## Ni2RhGe in No. 123
r²SCAN results
reflectance at 450 nm: 65 %
reflectance at 550 nm: 63 %
reflectance at 633 nm: 63 %
reflectance at 650 nm: 63 %

## TiTa5W2 in No. 139
r²SCAN results
reflectance at 450 nm: 48 %
reflectance at 550 nm: 45 %
reflectance at 633 nm: 49 %
reflectance at 650 nm: 51 %

## Mg2CuSn in No. 11
r²SCAN results
reflectance at 450 nm: 65 %
reflectance at 550 nm: 64 %
reflectance at 633 nm: 64 %
reflectance at 650 nm: 64 %

## Sr3Zn2Al4 in No. 12
r²SCAN results
reflectance at 450 nm: 51 %
reflectance at 550 nm: 53 %
reflectance at 633 nm: 56 %
reflectance at 650 nm: 55 %

## Sc3Au2Ga4 in No. 12
r²SCAN results
reflectance at 450 nm: 50 %
reflectance at 550 nm: 51 %
reflectance at 633 nm: 52 %
reflectance at 650 nm: 53 %

## Nb4W3Rh in No. 47
r²SCAN results
reflectance at 450 nm: 55 %
reflectance at 550 nm: 64 %
reflectance at 633 nm: 68 %
reflectance at 650 nm: 69 %

## Zr3Rh2Si3 in Cmcm
r²SCAN results
reflectance at 450 nm: 47 %
reflectance at 550 nm: 47 %
reflectance at 633 nm: 49 %
reflectance at 650 nm: 50 %

## Pd8Bi2Te in C2/m
r²SCAN results
reflectance at 450 nm: 51 %
reflectance at 550 nm: 55 %
reflectance at 633 nm: 58 %
reflectance at 650 nm: 59 %

## BaZnGe in P-6m2
r²SCAN results
reflectance at 450 nm: 38 %
reflectance at 550 nm: 32 %
reflectance at 633 nm: 48 %
reflectance at 650 nm: 51 %

## MnRhGe in No. 194
r²SCAN results
reflectance at 450 nm: 45 %
reflectance at 550 nm: 48 %
reflectance at 633 nm: 51 %
reflectance at 650 nm: 52 %

## TaNb3Ir4 in No. 51
r²SCAN results
reflectance at 450 nm: 56 %
reflectance at 550 nm: 53 %
reflectance at 633 nm: 53 %
reflectance at 650 nm: 53 %

## Sc4Ru2RhIn in R-3m
r²SCAN results
reflectance at 450 nm: 38 %
reflectance at 550 nm: 42 %
reflectance at 633 nm: 50 %
reflectance at 650 nm: 51 %

## Sc3ZrCu2 in No. 99
r²SCAN results
reflectance at 450 nm: 49 %
reflectance at 550 nm: 57 %
reflectance at 633 nm: 57 %
reflectance at 650 nm: 57 %

## Ca3Ge5 in No. 189
r²SCAN results
reflectance at 450 nm: 48 %
reflectance at 550 nm: 48 %
reflectance at 633 nm: 44 %
reflectance at 650 nm: 44 %

## MgCu4ZnGa2 in No. 123
r²SCAN results
reflectance at 450 nm: 65 %
reflectance at 550 nm: 61 %
reflectance at 633 nm: 57 %
reflectance at 650 nm: 55 %

## ScB2C in No. 55
r²SCAN results
reflectance at 450 nm: 30 %
reflectance at 550 nm: 35 %
reflectance at 633 nm: 40 %
reflectance at 650 nm: 41 %

## Zr6SnBi in Amm2
r²SCAN results
reflectance at 450 nm: 48 %
reflectance at 550 nm: 53 %
reflectance at 633 nm: 55 %
reflectance at 650 nm: 55 %

## Sc6C2NSe3 in C2/m
r²SCAN results
reflectance at 450 nm: 35 %
reflectance at 550 nm: 37 %
reflectance at 633 nm: 35 %
reflectance at 650 nm: 35 %

## LaCu2GeN in Cmcm
r²SCAN results
reflectance at 450 nm: 37 %
reflectance at 550 nm: 30 %
reflectance at 633 nm: 44 %
reflectance at 650 nm: 45 %

## Ca3Ag2Ge in P-3m1
r²SCAN results
reflectance at 450 nm: 47 %
reflectance at 550 nm: 52 %
reflectance at 633 nm: 56 %
reflectance at 650 nm: 57 %

## La2ZnAl3 in P63/mmc
r²SCAN results
reflectance at 450 nm: 63 %
reflectance at 550 nm: 63 %
reflectance at 633 nm: 60 %
reflectance at 650 nm: 61 %

## Ba3Ni4Ga2 in No. 12
r²SCAN results
reflectance at 450 nm: 50 %
reflectance at 550 nm: 51 %
reflectance at 633 nm: 52 %
reflectance at 650 nm: 52 %

## V5W3 in Cmmm
r²SCAN results
reflectance at 450 nm: 53 %
reflectance at 550 nm: 56 %
reflectance at 633 nm: 57 %
reflectance at 650 nm: 58 %

## Sc6Se5 in C2/m
r²SCAN results
reflectance at 450 nm: 35 %
reflectance at 550 nm: 53 %
reflectance at 633 nm: 60 %
reflectance at 650 nm: 63 %